DFT results

Within DFT (r2SCAN), Sc₂Ru₅AlSi₂ in No. 127 is found to have a unit cell volume of 295.4 Å³, a number of atoms in the cell of 20 and a volume per atom of 14.77 Å³.